First-principles data

At the r²SCAN level, Ca2Cu3AuSn4 [P-4m2] shows a Ca 3d contribution to N(EF) in states per eV per Ca atom of 0.28, a Cu 3d contribution to N(EF) in states per eV per Cu atom of 0.10, an Au 5d contribution to N(EF) in states per eV per Au atom of 0.12, a Sn 5s contribution to N(EF) in states per eV per Sn atom of 0.066 and a Sn 5p contribution to N(EF) in states per eV per Sn atom of 0.46.
At the r²SCAN level, La3ScMg [No. 12] shows a modulus of the magnesium nuclear quadrupole coupling e²Qq/h of 3.50 MHz and a highest NQR transition frequency for Mg of 1.03 MHz.
According to r²SCAN, Rb2GdInO4 [No. 164] has a paramagnetic Curie–Weiss temperature of -26 K.
According to HSE06 with spin–orbit coupling, hole carriers in MoAl5 [No. 182] has a S (600 K, doping 1e+21 cm⁻³) of 3 μV K⁻¹.
At the r²SCAN level, zinc-blende aluminium nitride (at 12 GPa) (remark: doubtful) shows a mh* (harmonic average over directions) of 0.712 m_0.
According to r2SCAN with HSE06 band edges, V on Zn's site in Zn5Se4S [R3m] (site 3a at 0 0 0.2, in the growth that favours it most) has a formation energy (EF = Eg/2) of 1.23 eV.
At the HSE06 level, Cs3RhO3 [No. 63] shows a calculated bandgap energy of 2.42 eV.
According to r2SCAN with spin–orbit coupling, negative charge carriers (e⁻) in HgZnSe2 [No. 31] (remark: The undoped crystal's own electrons and holes change the coefficient by 10 μV/K or more up to 10¹⁸ per cm³ at 600 K and up to 10¹⁸ at 900 K, and the second set's often at heavier doping and lower temperature too. Those values hang on the gap, and on giving electrons and holes the same relaxation time. r2SCAN usually makes a gap too narrow) has a S (900 K, doping 1e+18 cm⁻³) of -162 μV K⁻¹ and a S (900 K, doping 1e+19 cm⁻³) of -130 μV K⁻¹.
According to r2SCAN+U, LiNiCo2F8 [No. 65] has a reflectivity at 450 nm of 7 %, a reflectivity at 550 nm of 5 %, a reflectivity at 633 nm of 5 % and a reflectivity at 650 nm of 6 %.
According to r2SCAN+U, Tl3Co2PaO6 [C2/m] has a volume per atom of 15.0 Å³ per atom.
According to r²SCAN, Cd2InN [R-3m] has a phonon contribution to the basal-plane electrical resistivity at 300 K of 35.98 μΩ cm, a phonon-limited resistivity along the c axis at 300 K of 68.43 μΩ cm, an electron-phonon coupling strength λ of 0.747 and a mean free path of electrons at 300 K of 4.495 nm.
At the r²SCAN level, YPt4Ga2 [P42/mnm] shows a dNN(Pt–Ga) of 2.48 Å and a dNN(Y–Ga) of 3.04 Å.
At the r2SCAN shifted to the HSE06 gap level, Na2ClF [No. 129] shows a zero-frequency electronic refractive index of 1.49, a high-frequency dielectric constant of 2.21, a n at 589 nm of 1.50, a Δn(λ → ∞) of 0.006, a refractive-index anisotropy at 589 nm of 0.006 and an Abbe's number of 51.
According to EAM (force field), TiMoCu [No. 129] has a bulk modulus B of 141 GPa.
At the r2SCAN+SOC level, Mg_Pd[0] in Mg3Pd2AuGa3 [No. 189] (27-atom cell, from the pure elements) (remark: doubtful: it includes the strain energy of another functional's geometry) shows an E_form of 1.63 eV.
At the r²SCAN level, Mg3W4(OH)S8Cl5 [No. 143] shows a calculated bandgap energy of 2.02 eV.
At the r²SCAN level, Li4P2O8·4H2O [No. 14] shows an electron effective mass along a direction 24° from [101] of 5.1 m_0, a me* along b of 11 m_0 and an electron effective mass along a direction 6° from [10−1] of 15 m_0.
According to r2SCAN with HSE06 band edges, La_Sr in SrCa2O3 [No. 164] (in the growth that favours it most) has a formation energy (EF = Eg/2) of -1.34 eV.
At the r2SCAN+rVV10 level, FeN2Se2 [No. 12] shows an elastic constant C44 of 0.1 GPa, an elastic constant C55 of 5.2 GPa, an elastic constant C66 of 15.3 GPa, an elastic constant C15 of 1.2 GPa, an elastic constant C25 of -0.6 GPa and an elastic constant C35 of -0.7 GPa.
At the r²SCAN level, Rb2LiInH6 [No. 225] shows an electron DOS mass mde of 0.41 m_0, a 300 K effective density of conduction-band states NC of 6.7e+18 per cm³, an energy difference between the first and second conduction bands of 3.56 eV, a hole effective mass of 0.58 m_0, a mdh* of 1.4 m_0 and a NV (300 K) of 4.1e+19 per cm³.
At the r²SCAN level, the (001) surface plane of SrNi2Sn2 [No. 129] (Sr termination above Sn) shows a WF of 2.11 eV.
According to HSE06 with spin–orbit coupling, Ba3Ta2S8 [No. 10] has an undoped electrical conductivity over relaxation time along the best-conducting direction at 900 K of 0.0014 ×10¹⁸ per Ω m s, an undoped σ/τ along the second-best conducting axis at 900 K of 0.00081 ×10¹⁸ per Ω m s and a smallest eigenvalue of the σ/τ tensor at zero doping and 900 K of 0.00064 ×10¹⁸ per Ω m s.
According to r²SCAN, the (001) surface plane of Mo2As [No. 129] has an E_surf of 1.05 J m⁻².
At the r2SCAN+U level, LiNbO3-type manganese metastannate shows an average on-site plus induced spin moment μs per Mn of 5 μB.